{"compound": "CaPd3ZnAl", "space_group": "P2/m", "method": "DFT-r2SCAN", "conventional cell volume (6 atoms) [Å³]": 105.1}